With r²SCAN, we obtain for AlGa$_2$Ti$_3$ in C2/c a density of states at the Fermi level of 0.42 per eV per atom.
With r²SCAN, we obtain for InTaRh$_2$ in Pmmm a density of states at the Fermi level of 0.61 per eV per atom.
With r²SCAN, we obtain for Al$_3$FeHf$_3$Ge$_2$ in P-62m a density of states at the Fermi level of 0.53 per eV per atom.
Calculations on Ti2Pd2In in P42/mnm with r²SCAN yield a density of states at the Fermi level of 0.67 per eV per atom.
With r²SCAN, we obtain for Ru$_5$Nb$_2$YB$_2$ in Cmmm a density of states at the Fermi level of 0.36 per eV per atom.
With r²SCAN, we obtain for Zn$_2$PdTi$_3$ in Pmmm a density of states at the Fermi level of 0.63 per eV per atom.
Calculations on Ta2Fe3Si in P63/mmc with r²SCAN yield a density of states at the Fermi level of 0.98 per eV per atom.
Calculations on ZnIr$_2$Sc$_2$ in C2/c with r²SCAN yield a density of states at the Fermi level of 0.35 per eV per atom.